[HSE06 + SOC] Cu2CdSnSe3S [Cm], electrons: highest power factor over relaxation time (300 K) = 1.2 ×10¹⁰ W/(m K² s), highest power factor over relaxation time (600 K) = 3.3 ×10¹⁰ W/(m K² s), highest power factor over relaxation time (900 K) = 8.2 ×10¹⁰ W/(m K² s)
[HSE06 + SOC] Ba₃Mo₂O₉ [R3̄c], p-type conduction (remark: The holes are so heavy that they may hop rather than move in bands, which the calculation assumes): highest power factor over relaxation time (300 K) = 6.0 ×10¹⁰ W/(m K² s), highest power factor over relaxation time (600 K) = 6.4 ×10¹⁰ W/(m K² s), highest power factor over relaxation time (900 K) = 6.1 ×10¹⁰ W/(m K² s)
[r²SCAN + SOC] full-Heusler AuBa₂Sb, p-type conduction (remark: The undoped crystal's own electrons and holes change the coefficient by 10 μV/K or more up to 10¹⁹ per cm³ at 900 K, and the second set's often at heavier doping and lower temperature too. Those values hang on the gap, and on giving electrons and holes the same relaxation time. r2SCAN usually makes a gap too narrow. HSE06 gives these bands a gap of 0.90 eV): highest power factor over relaxation time (with a coefficient of at least 100 microvolt per K, 300 K) = 21 ×10¹⁰ W/(m K² s)
[HSE06 + SOC] O₅Pb₂Se [C2/m], conduction electrons: highest power factor over relaxation time (300 K) = 5.7 ×10¹⁰ W/(m K² s), highest power factor over relaxation time (600 K) = 14 ×10¹⁰ W/(m K² s), highest power factor over relaxation time (900 K) = 25 ×10¹⁰ W/(m K² s)